Ba2Sc2O5 (Ima2, no. 46)
functional: r2SCAN, harmonic, at constant volume
lattice specific heat at 298 K in the harmonic approximation (r2SCAN): 187.2 J/(mol K)

Sc4MgB4ON2 (P-3m1, no. 164)
functional: r2SCAN, harmonic, at constant volume
lattice specific heat at 298 K in the harmonic approximation (r2SCAN): 210 J/(mol K)

ZrNb5C6 (C2/m, no. 12)
functional: r2SCAN, harmonic, at constant volume
lattice specific heat at 298 K in the harmonic approximation (r2SCAN): 223 J/(mol K)

Ca3MgTe4 (Cmmm, no. 65)
functional: r2SCAN+rVV10, harmonic, at constant volume
lattice specific heat at 298 K in the harmonic approximation (r2SCAN): 192.8 J/(mol K)

Sc3TiAs4 (R-3m)
functional: r2SCAN, harmonic, at constant volume
lattice specific heat at 298 K in the harmonic approximation (r2SCAN): 185.6 J/(mol K)

Fe3NiP4 (Pm, no. 6)
functional: r2SCAN, harmonic, at constant volume
lattice specific heat at 298 K in the harmonic approximation (r2SCAN): 170.4 J/(mol K)

AlCl3 (aluminum trichloride) (Fddd, no. 70)
functional: r2SCAN, harmonic, at constant volume
lattice specific heat at 298 K in the harmonic approximation (r2SCAN): 88.8 J/(mol K)
measured: AlCl3 (monoclinic, D0_15 type, C2/m): heat capacity 89.1 J/(mol K) (298 K)

Ni7SbAs2 (I4/mmm)
functional: r2SCAN+rVV10, harmonic, at constant volume
lattice specific heat at 298 K in the harmonic approximation (r2SCAN): 233 J/(mol K)